## Li2Pb2O3 (space group P21/c)
r2SCAN+rVV10 shifted to the HSE06 gap results
refractive index at long wavelengths: 2.15
electronic permittivity: 4.60
refractive index at 589 nm: 2.27
birefringence at long wavelengths: 0.141
birefringence at 589 nm: 0.187
Abbe number: 12

## Na₄OsH₆ (space group R3̄c)
r2SCAN shifted to the HSE06 gap+SOC results
refractive index at long wavelengths: 1.88
electronic permittivity: 3.53
refractive index at 589 nm: 1.95
birefringence at long wavelengths: 0.018
birefringence at 589 nm: 0.022
Abbe number: 17